DFT results

Formula  Symmetry  Theory  Result
Ga2AlAsSe2S  Cm  r2SCAN+rVV10  volume of the conventional unit cell (14 atoms) 326.1 Å³
BiInSe2  R-3m  PET-OMAD-S (machine-learned potential)  volume of the conventional unit cell (hexagonal axes) 328.9 Å³; number of formula units Z 3
ScPdNiIn  F-43m  r2SCAN meta-GGA  volume of the conventional unit cell 261.2 Å³; number of formula units Z 4
TiNbPd4  Pmmm  r2SCAN meta-GGA  volume of the conventional unit cell 92.16 Å³; number of formula units Z 1
CaAlF6  Fm-3m  DFT-LDA  volume of the conventional unit cell 499.6 Å³; number of atoms in the cell 32
CrCu3  Pm-3m  OFR2  volume of the conventional unit cell (4 atoms) 48.97 Å³; volume per atom 12.24 Å³
HfTi2SiO8  Immm  SevenNet-0+D3(BJ) (machine-learned potential)  volume of the conventional unit cell (24 atoms) 247.2 Å³
NaLiBa2F6  Cmc2_1  r2SCAN meta-GGA  volume of the conventional unit cell 697.6 Å³; number of atoms in the cell 40
K3NaS4O10  Pm  AM05  volume of the conventional unit cell 315.8 Å³; number of formula units Z 1
BaNi2Cl6  Pbcn  r2SCAN+U  volume of the conventional unit cell 851.8 Å³; number of formula units Z 4
RhNi3Se8  P-3m1  r2SCAN+rVV10  volume of the conventional unit cell (Z = 1) 221.6 Å³
RbLiSe  P4/nmm  PET-OMat-S+D3(BJ) (machine-learned potential)  volume of the conventional unit cell (Z = 2) 152.7 Å³
Ca2Ni2B  C2/c  r2SCAN meta-GGA  volume of the conventional unit cell (Z = 4) 338.0 Å³; volume per atom 16.90 Å³
LiScS2  P3m1  r2SCAN meta-GGA  volume of the conventional unit cell 78.20 Å³; number of formula units Z 1
Ta5Ga3B  P6_3/mcm  r2SCAN meta-GGA  volume of the conventional unit cell (18 atoms) 274.9 Å³; volume per atom 15.27 Å³
Cr3Rh7  C2/m  r2SCAN meta-GGA  volume of the conventional unit cell 271.4 Å³; number of formula units Z 2